Q: What does r²SCAN+rVV10 give for Bi2InMg2 in P4/mbm, #127?
A: The energy above hull is 148 meV/atom, the cohesive energy is 2.34 eV/atom, the states at Fermi level is 0.34 per eV per atom, the unenhanced Sommerfeld coefficient is 4.00 mJ/(mol K²), the density is 7.17 g/cm³ and the formation energy with spin-orbit coupling is -0.053 eV/atom.

Task: estimate the r²SCAN+rVV10 result for La5Fe2Te2 in Cmce.
Answer: energy above hull 154 meV/atom, cohesive energy 4.67 eV/atom, states at Fermi level 0.57 per eV per atom, unenhanced Sommerfeld coefficient 11.97 mJ/(mol K²), density 6.50 g/cm³ and formation energy with spin-orbit coupling -0.668 eV/atom

Q: What does r2SCAN give for CmRhIr in Imma?
A: The energy above hull is 0.0 meV/atom, the cohesive energy is 6.19 eV/atom, the states at Fermi level is 0.49 per eV per atom, the unenhanced Sommerfeld coefficient is 1.38 ×10⁻⁴ k_B/K per atom, the density is 16.62 g/cm³ and the net moment is 6.97 μB per formula unit.

Task: estimate the r2SCAN result for IrRu2W in Ama2, #40.
Answer: energy above hull 13 meV/atom, cohesive energy 7.15 eV/atom, states at Fermi level 0.63 per eV per atom, unenhanced Sommerfeld coefficient 5.92 mJ/(mol K²), density 16.96 g/cm³ and formation energy with spin-orbit coupling -0.224 eV/atom

Task: estimate the r2SCAN result for PdCoY2C in P4/mmm, #123.
Answer: energy above hull 21 meV/atom, cohesive energy 5.51 eV/atom, states at Fermi level 0.33 per eV per atom, unenhanced Sommerfeld coefficient 3.95 mJ/(mol K²) and density 6.65 g/cm³

Task: estimate the r2SCAN result for Ga2Fe3La5 in I213, #199.
Answer: energy above hull 236 meV/atom, cohesive energy 4.00 eV/atom, states at Fermi level 0.75 per eV per atom, unenhanced Sommerfeld coefficient 17.6 mJ/(mol K²) and density 6.83 g/cm³

Q: What does r2SCAN give for La2MgFe2 in Cmmm?
A: The energy above hull is 194 meV/atom, the cohesive energy is 3.64 eV/atom, the states at Fermi level is 0.63 per eV per atom, the unenhanced Sommerfeld coefficient is 7.40 mJ/(mol K²) and the density is 5.44 g/cm³.

Q: What does r2SCAN give for pyrite-type PbO2 in Pa-3, #205?
A: The energy above hull is 35 meV/atom, the cohesive energy is 3.76 eV/atom, the states at Fermi level is 0.04 per eV per atom, the unenhanced Sommerfeld coefficient is 0.30 mJ/(mol K²), the density is 10.28 g/cm³ and the formation energy with spin-orbit coupling is -0.842 eV/atom.
Experiment gives PbO2 (P42/mnm) a cohesive energy of 3.34 eV per atom (heats of formation). Experiment gives PbO2 (plattnerite, P42/mnm) a density of 9.42 g/cm³ (natural mineral). Experiment gives PbO2 (tetragonal, P42/mnm) a formation enthalpy of -0.9584 eV/atom (298 K).